Computed values

When alpha-Ti (P63/mmc) is calculated with r²SCAN+rVV10, the unit-cell edge length a is 2.928 angstrom and the c is 4.625 angstrom. When it is measured, a = 2.95, c = 4.72 Å.

We ran r²SCAN on a (1 0 -1) slab of monoclinic Ag3F8 (P21/c) (top layer AgF3, then half a layer of F and Ag) and found that its magnetization integrated within the sphere around each topmost Ag atom is 0.00 Bohr magnetons.

We ran r²SCAN+rVV10 on triclinic C32H32CuN2O10 (P-1) and found that its distance between the nearest hydrogen and oxygen atoms is 0.98 angstrom, its distance between the nearest hydrogen and carbon atoms is 1.08 angstrom, its distance between the nearest carbon and oxygen atoms is 1.23 angstrom, its shortest C–C distance is 1.34 angstrom, its distance between the nearest nitrogen and carbon atoms is 1.34 angstrom and its distance between the nearest copper and oxygen atoms is 1.96 angstrom.

When cubic Sc4Bi3 (I-43d) is calculated with r²SCAN+rVV10, the shear modulus of elasticity is 35 GPa and the Young's modulus E is 90 GPa.